Calculated properties

Crystal  Space group  Method  Total magnetic moment [μB per formula unit]
BiF<sub>6</sub>H  P2<sub>1</sub>  r2SCAN+rVV10  0.00